DFT results

Fe<sub>2</sub>CuTlSe<sub>2</sub>S<sub>2</sub> [I-4m2] by DFT (r2SCAN) → crystallographic density D<sub>x</sub> 5.76 g/cm3, cohesive energy 3.77 eV/atom